DFT-r2SCAN predicts that ScPd6Au [P4/mmm] has a spectral reflectance R(λ) at 450 nm of 62 %, a spectral reflectance R(λ) at 550 nm of 57 %, a spectral reflectance R(λ) at 633 nm of 49 % and a spectral reflectance R(λ) at 650 nm of 49 %.
HSE06 + spin-orbit coupling gives Cu2ZnGeSe2S2 [Pmn21] a thermopower S (undoped, a direction, 900 K) of -420 uV/K, an intrinsic S_bb(900 K) of -483 uV/K and a Seebeck coefficient S_c of the undoped material at 900 K of -563 uV/K.
DFT-r2SCAN predicts that B_Si at the CoSi₂/Si(001) interface with 0.5 ML Co (2D concentration of 1.69×10¹⁴ atoms per cm²) (remark: another sort of site lies lower; the contact is strongly strained; an idealized interface; this method failed its lab check) has a solute segregation energy ΔE_seg referenced to a bulk-like site in Si of -0.25 eV, an energy of segregation to the interface from within CoSi₂ of -1.23 eV and a dopant energy difference (CoSi₂ interior minus Si interior) of 0.98 eV.
r2SCAN+rVV10 gives Hg₃(SeO₄)(TeO₃)₂ [P2₁] an elastic constant C44 of 18.9 GPa, an elastic constant C55 of 16.2 GPa, an elastic constant C66 of 17.7 GPa, an elastic constant C15 of -4.5 GPa, an elastic constant C25 of -5.9 GPa and an elastic constant C35 of -1.8 GPa.